We ran r²SCAN on rhombohedral NaLi$_2$TlF$_6$ (R3) and found that its r²SCAN bandgap excluding SOC is 3.78 eV.
When monoclinic Na$_2$SrThBr$_8$ (P2/m) is calculated with r²SCAN, the r²SCAN bandgap excluding SOC is 3.52 eV.